crystal; symmetry; theory; result
spinel Y2CdS4; Fd-3m; MACE-MPA-0+D3(BJ) (machine-learned potential); volume of the unit cell (56 atoms) 1407 Å³
TiMoPt2; Cmcm; DFT (r2SCAN); "cell volume 243.5 Å³; number of formula units Z 4"
Ta4Ge; Cmmm; DFT (r2SCAN); "volume of the unit cell (Z = 6) 521.4 Å³; volume per atom 17.38 Å³"
orthorhombic LaZn4Ga2; Cmmm; DFT (r2SCAN); "conventional cell volume (14 atoms) 251.7 Å³; volume per atom 17.98 Å³"
V2WSi6; C222; MACE-MPA-0 (machine-learned potential); "volume of the conventional unit cell (Z = 2) 232.2 Å³; volume per atom 12.90 Å³"
LaGa5Sn; P4/nmm; DFT (r2SCAN); volume of the conventional unit cell (Z = 2) 307.6 Å³
CaCdSi; P63/mmc; HISS; "unit-cell volume 142.5 Å³; number of formula units Z 2"
monoclinic TiV2MoSi2; Pm; DFT (PBEsol); "volume of the unit cell (Z = 1) 81.92 Å³; volume per atom 13.65 Å³"